When La$_6$Cr$_6$O$_{17}$ [No. 5] is calculated with derived from the RPA on the spins' coupling (on r2SCAN+U's orbitals), the lead of the best antiparallel order over parallel spins by the RPA is 193 meV per magnetic atom. We ran derived from the RPA on the spins' coupling (on r2SCAN+U's orbitals) on ScV2O6 [Cm] (remark: too small to rank the orders) and found that its lead of the best antiparallel order over parallel spins by the RPA is 0.0 meV per magnetic atom.